DFT results

According to optB88-vdW, Hf$_2$Ti$_2$In in Immm, orthorhombic (remark: doubtful: it includes the strain energy of another functional's geometry) has a ΔH$_{mix}$ relative to Ti$_4$In (Immm) and Hf$_4$In (Immm) of 1.734 meV per atom.